According to DFT-r2SCAN, tetragonal Zr2ON2 (I4/mmm) has a vibrational entropy (50 K) of 6.0 J/(mol K), a vibrational entropy (100 K) of 23.0 J/(mol K), a vibrational entropy (200 K) of 61.0 J/(mol K), a vibrational entropy (298 K) of 94.5 J/(mol K), a vibrational entropy (600 K) of 168.0 J/(mol K) and a vibrational entropy (1000 K) of 228.5 J/(mol K).